Simulation summary

Crystal; Space group; Method; Result
K2CeYSe4; P2/m; r2SCAN+rVV10; "avg. Bader charge (K) 0.80 e; avg. Bader charge (Ce) 1.81 e; avg. Bader charge (Y) 1.98 e; avg. Bader charge (Se) -1.35 e"
PaAgSbN; #129; r2SCAN; "avg. Bader charge (Pa) 2.27 e; avg. Bader charge (Ag) 0.00 e; avg. Bader charge (Sb) -0.71 e; avg. Bader charge (N) -1.56 e"
TaCrPt6; P4/mmm; r2SCAN; "avg. Bader charge (Ta) 1.88 e; avg. Bader charge (Cr) 1.11 e; avg. Bader charge (Pt) -0.50 e"
Rb2LiNp3O12; R-3m; r2SCAN; "avg. Bader charge (Rb) 0.93 e; avg. Bader charge (Li) 0.92 e; avg. Bader charge (Np) 2.97 e; avg. Bader charge (O) -0.97 e"
ZFO; #156; r2SCAN+U; "avg. Bader charge (Zn) 1.35 e; avg. Bader charge (Fe) 1.91 e; avg. Bader charge (O) -1.29 e"
AcMg₂TaN₄; #31; r2SCAN; "avg. Bader charge (Mg) 1.69 e; avg. Bader charge (Ac) 2.04 e; avg. Bader charge (Ta) 2.42 e; avg. Bader charge (N) -1.96 e"
BaSrTaN₃; #15; r2SCAN; "avg. Bader charge (Ba) 1.42 e; avg. Bader charge (Sr) 1.44 e; avg. Bader charge (Ta) 2.45 e; avg. Bader charge (N) -1.77 e"
MgPd2Zn2Ga2; R-3m; r2SCAN; "avg. Bader charge (Mg) 1.62 e; avg. Bader charge (Pd) -1.13 e; avg. Bader charge (Zn) 0.24 e; avg. Bader charge (Ga) 0.08 e"
silver(I) sulfide; #63; r2SCAN; "avg. Bader charge (Ag) 0.36 e; avg. Bader charge (S) -0.72 e"
K₃PmBi₂Se₆; #12; r2SCAN+rVV10; "avg. Bader charge (K) 0.80 e; avg. Bader charge (Pm) 1.88 e; avg. Bader charge (Bi) 1.20 e; avg. Bader charge (Se) -1.11 e"
RbCu₂Br₃; #63; r2SCAN+rVV10; "avg. Bader charge (Rb) 0.86 e; avg. Bader charge (Cu) 0.48 e; avg. Bader charge (Br) -0.61 e"
LaYBiAs; #160; r2SCAN+rVV10; "avg. Bader charge (La) 1.59 e; avg. Bader charge (Y) 1.76 e; avg. Bader charge (Bi) -1.57 e; avg. Bader charge (As) -1.79 e"
Pu5Si3; I4/mcm; r2SCAN; "avg. Bader charge (Pu) 0.87 e; avg. Bader charge (Si) -1.45 e"
Pd₄PtCu₇; #164; r2SCAN; "avg. Bader charge (Pd) -0.22 e; avg. Bader charge (Pt) -0.32 e; avg. Bader charge (Cu) 0.17 e"
BaHfSe₂S; #123; r2SCAN+rVV10; "avg. Bader charge (Ba) 1.55 e; avg. Bader charge (Hf) 2.17 e; avg. Bader charge (Se) -1.23 e; avg. Bader charge (S) -1.26 e"
FeMo₂S₄; #15; r2SCAN; "avg. Bader charge (Fe) 1.09 e; avg. Bader charge (Mo) 1.23 e; avg. Bader charge (S) -0.89 e"
Fe₃Rh₁₃; #38; r2SCAN; "avg. Bader charge (Fe) 0.72 e; avg. Bader charge (Rh) -0.17 e"
C₁₈H₂₆N₂Se₂Sn; #5; r2SCAN+rVV10; "avg. Bader charge (N) -1.33 e; avg. Bader charge (H) 0.03 e; avg. Bader charge (Sn) 1.46 e; avg. Bader charge (C) 0.06 e; avg. Bader charge (Se) -0.24 e"
Zn₂Ga₅Al₂; #46; r2SCAN; "avg. Bader charge (Zn) -0.11 e; avg. Bader charge (Ga) -0.30 e; avg. Bader charge (Al) 0.85 e"
Ag₄As; #87; r2SCAN; "avg. Bader charge (Ag) 0.08 e; avg. Bader charge (As) -0.31 e"
NiCu₅Au₄; #123; r2SCAN; "avg. Bader charge (Ni) -0.04 e; avg. Bader charge (Cu) 0.28 e; avg. Bader charge (Au) -0.34 e"
C₁₈H₁₂N₄O₄; #2; r2SCAN+rVV10; "avg. Bader charge (C) 0.53 e; avg. Bader charge (H) 0.07 e; avg. Bader charge (O) -1.20 e; avg. Bader charge (N) -1.39 e"
Mg₂Ni₆C; #225; r2SCAN; "avg. Bader charge (Mg) 1.59 e; avg. Bader charge (Ni) -0.36 e; avg. Bader charge (C) -1.01 e"
Ti₆Rh₅Ge; #71; r2SCAN; "avg. Bader charge (Ti) 1.34 e; avg. Bader charge (Rh) -1.41 e; avg. Bader charge (Ge) -1.00 e"
Zr₅GeSb₃; #193; r2SCAN; "avg. Bader charge (Zr) 1.19 e; avg. Bader charge (Ge) -1.33 e; avg. Bader charge (Sb) -1.54 e"
Pd3Au2; P21/m; r2SCAN; "avg. Bader charge (Pd) 0.07 e; avg. Bader charge (Au) -0.10 e"
CuPO₃; #148; r2SCAN; "avg. Bader charge (Cu) 0.71 e; avg. Bader charge (P) 3.89 e; avg. Bader charge (O) -1.53 e"
trisodium nitride; #62; r2SCAN; "avg. Bader charge (Na) 0.72 e; avg. Bader charge (N) -2.17 e"
B2 iron rhodium; -; r2SCAN; "avg. Bader charge (Fe) 0.67 e; avg. Bader charge (Rh) -0.67 e"
LaSc₄Cu₅; #123; r2SCAN; "avg. Bader charge (La) 1.00 e; avg. Bader charge (Sc) 1.49 e; avg. Bader charge (Cu) -1.40 e"
Ca4RuN4; P-1; r2SCAN; "avg. Bader charge (Ca) 1.40 e; avg. Bader charge (Ru) 0.88 e; avg. Bader charge (N) -1.62 e"
CH8GaN; C2/c; r2SCAN+rVV10; "avg. Bader charge (N) -1.18 e; avg. Bader charge (H) -0.04 e; avg. Bader charge (Ga) 1.22 e; avg. Bader charge (C) 0.28 e"